Computed values

compound; space group; functional; real part of the relative permittivity at 633 nm; imaginary part of the relative permittivity at 633 nm
La2Pd4Au2Ge; I4/mmm, no. 139; r²SCAN; -4.1; 13
CoRhCuGe; F-43m, no. 216; r²SCAN; -3.6; 16
YMg3Ga2; Immm, no. 71; r²SCAN; -1.2; 28
BaPtBi; C2/m; r²SCAN+rVV10; 3.0; 13
Ir5Zn2GaB2; P4/mbm, no. 127; r²SCAN; 1.0; 15
NpCoBeP2; I-4m2; r²SCAN; 1.2; 18
NiRuP; F-43m; r²SCAN; -4.9; 16
La2Rh2CuGe3; Amm2; r²SCAN; 1.3; 16
Hf2Rh; Fd-3m, no. 227; r²SCAN; 2.7; 19
ZrNiAuAl; P6_3mc, no. 186; r²SCAN; 14; 14
LaFeSi2; R-3m, no. 166; r²SCAN; 0.50; 14
LaPd2Al3; Cmcm, no. 63; r²SCAN; -0.30; 19
ScRh4In3; I4/mmm, no. 139; r²SCAN; 5.3; 18
La2CoAl4Ge2; I4/mmm; r²SCAN; 6.4; 16
Sc4NiAu2Zn; R-3m, no. 166; r²SCAN; 0.08; 9.6
La2Pt9Al; Cmmm, no. 65; r²SCAN; -5.0; 28
TiNiRhIn; I-4m2, no. 119; r²SCAN; 13; 25
MgNi2RhN; P4/mmm; r²SCAN; -1.1; 13
Mg5Ag4Bi; P4/mmm, no. 123; r²SCAN; -26; 17
Y4NiPd3; Pm, no. 6; r²SCAN; -2.2; 16
SrPdAgGa2; P4/nmm; r²SCAN; -15; 11
Y6Mg23Sb; Fm-3m, no. 225; r²SCAN; -8.9; 21
Sc2CrGa3; P6_3/mmc, no. 194; r²SCAN; 1.2; 21
RuBr3; P6_3/mcm, no. 193; r²SCAN+rVV10; 8.6; 2.6